formula; space group; functional; result
Rb2BiNpSe4; P2/m, No. 10; r2SCAN+rVV10; "DOS effective mass m_d* of the conduction band 0.59 m₀; conduction-band effective DOS at 300 K 1.1e+19 cm^-3; gap to the next-higher conduction band in the same spin channel 0.11 eV; effective mass of holes 16 m₀; density of states effective mass of holes 19 m₀; N_v at 300 K 2.1e+21 cm^-3"
KLiTlF5; C2/c, No. 15; DFT-r2SCAN; "DOS effective mass m_d* of the conduction band 0.92 m₀; conduction-band effective DOS at 300 K 2.2e+19 cm^-3; energy of the next conduction band above the lowest one 1.48 eV; effective mass of holes 9.9 m₀; density of states effective mass of holes 16 m₀; N_v at 300 K 1.6e+21 cm^-3"
Ba2HgF6; Immm; DFT-r2SCAN; "DOS effective mass m_d* of the conduction band 0.82 m₀; conduction-band effective DOS at 300 K 1.8e+19 cm^-3; energy of the next conduction band above the lowest one 3.82 eV; effective mass of holes 5.4 m₀; density of states effective mass of holes 9.1 m₀; N_v at 300 K 6.9e+20 cm^-3"
SrBiO2F; P21/m, No. 11; DFT-r2SCAN; "DOS effective mass m_d* of the conduction band 2.6 m₀; conduction-band effective DOS at 300 K 1.1e+20 cm^-3; energy of the next conduction band above the lowest one 0.11 eV; effective mass of holes 1.4 m₀; density of states effective mass of holes 1.7 m₀; N_v at 300 K 5.5e+19 cm^-3"
Lu2Mn2O7; Fd-3m; r2SCAN+U; "DOS effective mass m_d* of the conduction band 1.0 m₀; conduction-band effective DOS at 300 K 2.5e+19 cm^-3; gap to the next-higher conduction band in the same spin channel 0.00 eV; absolute energy difference between the majority- and minority-spin conduction band edges 1.22 eV; effective mass of holes 1.6 m₀; density of states effective mass of holes 4.4 m₀"
RbCrTe2; R3m; r2SCAN+rVV10; "DOS effective mass m_d* of the conduction band 0.84 m₀; conduction-band effective DOS at 300 K 1.9e+19 cm^-3; gap to the next-higher conduction band in the same spin channel 0.64 eV; absolute energy difference between the majority- and minority-spin conduction band edges 0.98 eV; effective mass of holes 0.89 m₀; density of states effective mass of holes 1.8 m₀"
C16H14N4O4; P-1, No. 2; r2SCAN+rVV10; "DOS effective mass m_d* of the conduction band 11 m₀; conduction-band effective DOS at 300 K 9.7e+20 cm^-3; energy of the next conduction band above the lowest one 0.00 eV; effective mass of holes 18 m₀; density of states effective mass of holes 11 m₀; N_v at 300 K 9.1e+20 cm^-3"
C4H14Cl2N2Pd; P21/c, No. 14; r2SCAN+rVV10; "DOS effective mass m_d* of the conduction band 14 m₀; conduction-band effective DOS at 300 K 1.3e+21 cm^-3; energy of the next conduction band above the lowest one 0.00 eV; effective mass of holes 50 m₀; density of states effective mass of holes 23 m₀; N_v at 300 K 2.8e+21 cm^-3"
Rb4KNaBi2; P-6m2; r2SCAN+rVV10; "DOS effective mass m_d* of the conduction band 0.10 m₀; conduction-band effective DOS at 300 K 8.5e+17 cm^-3; energy of the next conduction band above the lowest one 1.84 eV; effective mass of holes 2.7 m₀; density of states effective mass of holes 7.4 m₀; N_v at 300 K 5.1e+20 cm^-3"
K2TaSbO6; Fm-3m, No. 225; DFT-r2SCAN; "DOS effective mass m_d* of the conduction band 0.76 m₀; conduction-band effective DOS at 300 K 1.6e+19 cm^-3; energy of the next conduction band above the lowest one 1.08 eV; effective mass of holes 1.9 m₀; density of states effective mass of holes 7.3 m₀; N_v at 300 K 4.9e+20 cm^-3"
Cs2GdErTe4; P-3m1, No. 164; r2SCAN+rVV10; "DOS effective mass m_d* of the conduction band 0.97 m₀; conduction-band effective DOS at 300 K 2.4e+19 cm^-3; gap to the next-higher conduction band in the same spin channel 0.02 eV; effective mass of holes 0.68 m₀; density of states effective mass of holes 2.0 m₀; N_v at 300 K 7.3e+19 cm^-3"
cubic ye'elimite (Ca4Al6O12(SO4)); I-43m; DFT-r2SCAN; "DOS effective mass m_d* of the conduction band 0.51 m₀; conduction-band effective DOS at 300 K 9.1e+18 cm^-3; energy of the next conduction band above the lowest one 1.89 eV; effective mass of holes 3.1 m₀; density of states effective mass of holes 3.0 m₀; N_v at 300 K 1.3e+20 cm^-3"
C5H12ClN; P21/c, No. 14; r2SCAN+rVV10; "DOS effective mass m_d* of the conduction band 5.4 m₀; conduction-band effective DOS at 300 K 3.1e+20 cm^-3; energy of the next conduction band above the lowest one 0.00 eV; effective mass of holes 5.8 m₀; density of states effective mass of holes 7.7 m₀; N_v at 300 K 5.4e+20 cm^-3"
EuInF6; Fm-3m, No. 225; DFT-r2SCAN; "DOS effective mass m_d* of the conduction band 6.0 m₀; conduction-band effective DOS at 300 K 3.7e+20 cm^-3; gap to the next-higher conduction band in the same spin channel 4.41 eV; absolute energy difference between the majority- and minority-spin conduction band edges 3.72 eV; effective mass of holes 15 m₀; density of states effective mass of holes 15 m₀"
Ba3Hf2O7; I4/mmm, No. 139; DFT-r2SCAN; "DOS effective mass m_d* of the conduction band 1.5 m₀; conduction-band effective DOS at 300 K 4.4e+19 cm^-3; energy of the next conduction band above the lowest one 0.00 eV; effective mass of holes 2.7 m₀; density of states effective mass of holes 8.4 m₀; N_v at 300 K 6.2e+20 cm^-3"
In5S5Cl; P21/m, No. 11; DFT-r2SCAN; "DOS effective mass m_d* of the conduction band 0.90 m₀; conduction-band effective DOS at 300 K 2.2e+19 cm^-3; energy of the next conduction band above the lowest one 0.06 eV; effective mass of holes 1.3 m₀; density of states effective mass of holes 1.8 m₀; N_v at 300 K 5.8e+19 cm^-3"
Ba2CeCo2O6; C2/m, No. 12; r2SCAN+U; "DOS effective mass m_d* of the conduction band 39 m₀; conduction-band effective DOS at 300 K 6.1e+21 cm^-3; gap to the next-higher conduction band in the same spin channel 0.03 eV; effective mass of holes 10 m₀; density of states effective mass of holes 8.1 m₀; N_v at 300 K 5.8e+20 cm^-3"
C12H12Cl2N2O4S; P-1, No. 2; r2SCAN+rVV10; "DOS effective mass m_d* of the conduction band 6.1 m₀; conduction-band effective DOS at 300 K 3.7e+20 cm^-3; energy of the next conduction band above the lowest one 0.01 eV; effective mass of holes 4.3 m₀; density of states effective mass of holes 5.4 m₀; N_v at 300 K 3.1e+20 cm^-3"
Sc(O2)(PO4); P21/c, No. 14; DFT-r2SCAN; "DOS effective mass m_d* of the conduction band 28 m₀; conduction-band effective DOS at 300 K 3.7e+21 cm^-3; gap to the next-higher conduction band in the same spin channel 0.00 eV; effective mass of holes 6.8 m₀; density of states effective mass of holes 13 m₀; N_v at 300 K 1.2e+21 cm^-3"
antimony(III) fluoride; P4/nmm, No. 129; r2SCAN+rVV10; "DOS effective mass m_d* of the conduction band 3.5 m₀; conduction-band effective DOS at 300 K 1.6e+20 cm^-3; energy of the next conduction band above the lowest one 0.00 eV; effective mass of holes 0.56 m₀; density of states effective mass of holes 0.65 m₀; N_v at 300 K 1.3e+19 cm^-3"
FrU(PO4)2; P-3m1, No. 164; r2SCAN+U; "DOS effective mass m_d* of the conduction band 6.7 m₀; conduction-band effective DOS at 300 K 4.3e+20 cm^-3; gap to the next-higher conduction band in the same spin channel 0.08 eV; absolute energy difference between the majority- and minority-spin conduction band edges 0.26 eV; density of states effective mass of holes 25 m₀; N_v at 300 K 3.2e+21 cm^-3"
C36H42O2; P-1, No. 2; r2SCAN+rVV10; "DOS effective mass m_d* of the conduction band 4.6 m₀; conduction-band effective DOS at 300 K 2.4e+20 cm^-3; energy of the next conduction band above the lowest one 0.44 eV; effective mass of holes 19 m₀; density of states effective mass of holes 9.5 m₀; N_v at 300 K 7.3e+20 cm^-3"
Rb3Ce2TbS6; C2/m, No. 12; r2SCAN+rVV10; "DOS effective mass m_d* of the conduction band 1.2 m₀; conduction-band effective DOS at 300 K 3.4e+19 cm^-3; gap to the next-higher conduction band in the same spin channel 0.09 eV; absolute energy difference between the majority- and minority-spin conduction band edges 0.11 eV; density of states effective mass of holes 14 m₀; N_v at 300 K 1.3e+21 cm^-3"
antimony thiophosphate; C2221, No. 20; r2SCAN+rVV10; "DOS effective mass m_d* of the conduction band 1.0 m₀; conduction-band effective DOS at 300 K 2.6e+19 cm^-3; energy of the next conduction band above the lowest one 0.00 eV; effective mass of holes 1.2 m₀; density of states effective mass of holes 1.8 m₀; N_v at 300 K 6.2e+19 cm^-3"